PbNiO3 (R3c) was studied in r²SCAN+U, where its elastic modulus c<sub>11</sub> equals 271 GPa, its elastic modulus c<sub>12</sub> equals 131 GPa, its elastic modulus c<sub>13</sub> equals 101 GPa, its elastic modulus c<sub>33</sub> equals 187 GPa, its elastic modulus c<sub>44</sub> equals 73.7 GPa and its elastic modulus c<sub>14</sub> equals -0.9 GPa.
The (121) surface of Cu<sub>2</sub>SbSe<sub>2</sub>Te (Imm2) was studied in r²SCAN, where its specific surface energy equals 0.1 J/m2.
Within SevenNet-l3i5 (machine-learned potential), CZTS (I-4) (+3% uniaxial strain along [001]) is found to have a lowest optical-branch frequency at the BZ center (negative for an imaginary mode) of 70.46 cm⁻¹.
Within r²SCAN, Ni<sub>P</sub><sup>0</sup> (10-fold site) in Ni<sub>12</sub>P<sub>5</sub> (P-1) (34-atom cell, P-rich) is found to have a formation energy E<sub>f</sub> of 3.0 eV.
indium sulfide (Fddd) was studied in r²SCAN, where its formation enthalpy equals -0.7 eV atom⁻¹. When In2S3 (I41/amd) is measured, the formation enthalpy is -355.6 kJ/mol (298 K).
Li<sub>3</sub>NpPu<sub>2</sub>Te<sub>6</sub> (C2/m) was studied in r²SCAN+rVV10, where its occupation n_6d per Np atom equals 2.0, its occupation n_5f per Np atom equals 4.2, its barycentre of the filled part of the Np 5f band referenced to the valence band edge E<sub>v</sub> equals -0.69 eV, its occupation n_6d per Pu atom equals 2.1, its occupation n_5f per Pu atom equals 5.4 and its barycentre of the filled part of the Pu 5f band referenced to the valence band edge E<sub>v</sub> equals -0.95 eV.
mercurous tungstate (C2/c) (temperature: 300, mass of: Hg, mass: 65.4) was studied in Boltzmann equation in r²SCAN+U+rVV10, with Hg's mass set to 65.4, where its directionally averaged κ<sub>L</sub> at 300 K from the r2SCAN+U phonon BTE with one element's mass altered equals 3.07 W/m·K, its κ<sub>L</sub> along the highest-κ<sub>L</sub> direction with one element's mass modified (BTE, r²SCAN+U, 300 K) equals 5.50 W/m·K, its lattice thermal conductivity along the least conductive direction at 300 K (BTE, r2SCAN+U, atomic mass of one element modified) equals 1.34 W/m·K, its ratio of highest to lowest directional lattice thermal conductivity at 300 K from the Boltzmann transport equation with r2SCAN+U and a modified atomic mass for one element equals 4.11, its average κ<sub>L</sub> without isotope scattering at 300 K (r2SCAN+U BTE, one element's mass changed) equals 3.07 W/m·K and its mean phonon Γ/ω at 300 K (r2SCAN+U BTE, atomic mass of one species altered) equals 3.11 %.
Within r²SCAN+rVV10, Tl3CePu2Te6 (C2/m) is found to have an energy above hull (E<sub>hull</sub>) of 0.0 meV/atom, a cohesive energy per atom of 3.93 eV atom⁻¹ and a density of 7.73 g/cm3.
Rb2KIrF6 (#12) was studied in HSE, where its computed E<sub>g</sub> equals 4.8 eV.
Within GGA-PBEsol, Al<sub>2</sub>Ni<sub>5</sub>Y (I4/mmm) is found to have a mean density of states in a window of roughly ±0.2 eV centred on E<sub>F</sub> of 0.377 states/eV per atom.
Within r²SCAN, FeIr<sub>2</sub>Ni (I4/mmm) is found to have an interband ε<sub>2</sub> at 0.5 eV of 151, an interband ε<sub>2</sub> at 0.75 eV of 110, an interband ε<sub>2</sub> at 1 eV of 93, an interband ε<sub>2</sub> at 1.25 eV of 64, an interband ε<sub>2</sub> at 1.5 eV of 51 and an interband ε<sub>2</sub> at 2 eV of 39.
Ga<sub>4</sub>Mg<sub>5</sub>Sn (P4/mmm) was studied in r²SCAN, where its unscreened plasma energy of the conduction electrons equals 9.47 eV, its smallest principal Drude plasma energy ħω_p equals 7.90 eV, its ħω of the lowest plasmon equals 13.09 eV, its negative of the ratio of the real to the imaginary part of the permittivity at 633 nm equals 1.2, its solar absorptivity of the opaque material equals 16 % and its T<sub>vis</sub> of a 10 nm film equals 21 %.
Electrons in SrCaSb (I4/mmm) was studied in r²SCAN+SOC (remark: The undoped crystal's own electrons and holes change the coefficient by 10 μV/K or more up to 10¹⁸ per cm³ at 300 K, up to 10¹⁹ at 600 K and up to 10²⁰ at 900 K, and the second set's often at heavier doping and lower temperature too. Those values hang on the gap, and on giving electrons and holes the same relaxation time. r2SCAN usually makes a gap too narrow), where its maximum PF/τ at 300 K equals 16 ×10¹⁰ W/(m K² s), its maximum PF/τ at 600 K equals 36 ×10¹⁰ W/(m K² s) and its maximum PF/τ at 900 K equals 56 ×10¹⁰ W/(m K² s).
Ca<sub>2</sub>InOY (P4/mmm) was studied in r²SCAN, where its ρλ figure of merit along the worst transport axis equals 523 ×10⁻¹⁶ Ω m².
Within r²SCAN, Ba<sub>2</sub>Pt<sub>4</sub>Sn<sub>3</sub>Zn (P-4m2) is found to have a N(E<sub>F</sub>) with SOC of 0.51 per eV per atom.
Within r²SCAN+rVV10, Sr3Sb2Te2S4 (R-3m) is found to have a shear modulus G of 24.0 GPa, an elastic modulus (E) of 59.8 GPa, a Poisson ratio (ν) of 0.24, a density of 4.69 g/cm3, a bulk modulus −V(∂P/∂V) of 37.6 GPa and a universal elastic anisotropy (A<sub>U</sub>) of 0.99.
Within r²SCAN+rVV10, a-Y<sub>0.69</sub>Si<sub>0.18</sub>La<sub>0.13</sub>O<sub>1.06</sub>N<sub>0.353</sub> (remark: a learned potential made the glass) is found to have a density of 5.006 g/cm3, an elastic modulus (E) of 100.634 GPa, an average cation coordination number of 5.694, an average bond distance of 2.260 angstrom and an energy of formation from the elements of -3.116 eV atom⁻¹.
Within r²SCAN, L21 Ru<sub>2</sub>SiTi is found to have a V/N of 13 Å^3/atom.
Within r²SCAN, Co<sub>4</sub>Fe<sub>3</sub>Ga (P4/mmm) is found to have a bulk modulus of 205 GPa.
Cl on S's site next to Cl on S's site in zinc-blende ZnS (F-43m) was studied in HSE, where its E<sub>bind</sub> (p-type limit, E<sub>F</sub> = E<sub>v</sub>, positive = bound) equals -0.44 eV and its E<sub>bind</sub> (E<sub>F</sub> = E<sub>v</sub> + E<sub>g</sub>/2, positive = bound) equals -0.44 eV.
Within r²SCAN, AuIrZr<sub>2</sub> (P4/mmm) is found to have a magnetic moment of 0.1 μB per atom.
Ti2Cu3Al3 (Pmmm) was studied in r²SCAN, where its interband ε<sub>2</sub> at 3 eV equals 12 and its interband ε<sub>2</sub> at 5 eV equals 12.
Within r²SCAN+rVV10 shifted to the HSE06 gap, ZnC<sub>4</sub>N<sub>4</sub>H<sub>2</sub>S<sub>6</sub> (Pbcn) is found to have a threshold energy for direct absorption of 1 per micrometer of 3.52 eV, a computed absorption onset energy minus bandgap of 0.23 eV, a threshold energy for direct absorption of 10 per micrometer of 3.62 eV, an absorption coefficient at 589 nm from direct transitions of 0.00 per μm and an ideal solar cell efficiency for a 0.5 μm thick absorber with direct absorption only of 1.4 %.
Within DFT-LDA, Sr3Tl6As4P2 (P-1) is found to have a computed E<sub>g</sub> of 0.0 eV.
Within r²SCAN, dicopper tin trisulfide (Fdd2) is found to have a formation enthalpy of -0.4 eV atom⁻¹. Experimentally, Cu2SnS3 (phase not stated) has a formation enthalpy of -263.79 kJ/mol, or -0.45567 eV/atom (298 K, from measured reaction enthalpy plus reference data).
Within r²SCAN+rVV10, Ba<sub>5</sub>P<sub>9</sub> (Fdd2) is found to have a perceptual lightness L* of 62, a redness (a*) of -4, a color parameter b* of -3 and a C*<sub>ab</sub> of 5.
Within r²SCAN, Fe<sub>3</sub>Th<sub>7</sub> (P6<sub>3</sub>mc) is found to have a shear modulus G of 18.6 GPa, an elastic modulus (E) of 50.4 GPa, a Poisson ratio (ν) of 0.36, a density of 11.8 g/cm3, a bulk modulus −V(∂P/∂V) of 59.9 GPa and a universal elastic anisotropy (A<sub>U</sub>) of 0.26.
Within r²SCAN, PdPtSn (P2<sub>1</sub>/m) is found to have a shear modulus G of 43.7 GPa, an elastic modulus (E) of 119 GPa, a Poisson ratio (ν) of 0.36, a density of 13.3 g/cm3, a bulk modulus −V(∂P/∂V) of 135 GPa and a universal elastic anisotropy (A<sub>U</sub>) of 1.0.
Within HSE06+SOC, holes in ZnMoN2 (P63mc) is found to have a 300 K Seebeck coefficient when doped to 1e+18 carriers per cubic centimeter of 413 μV K⁻¹, a 300 K Seebeck coefficient when doped to 1e+19 carriers per cubic centimeter of 220 μV K⁻¹ and a 300 K Seebeck coefficient when doped to 1e+20 carriers per cubic centimeter of 70 μV K⁻¹.
a film of Ge(110) on ZnSiAs<sub>2</sub>(110) was studied in r²SCAN+rVV10 with dielectric-dependent hybrid r²SCAN band edges (remark: not checked against measurements), where its valence-band offset (Ge minus ZnSiAs<sub>2</sub>) equals 0.85 eV and its conduction-band offset (Ge minus ZnSiAs<sub>2</sub>) equals -0.31 eV.
a-Ga<sub>10</sub>Ge<sub>35</sub>Si<sub>8</sub>Te<sub>47</sub> was studied in a learned potential, where its density equals 5.057 g/cm3, its total atom concentration equals 32.191 atoms/nm³ and its average coordination number equals 3.205.
Within r²SCAN, CsMo<sub>2</sub>O<sub>8</sub>Tm (P-3m1) is found to have a formation enthalpy of -2.6 eV atom⁻¹.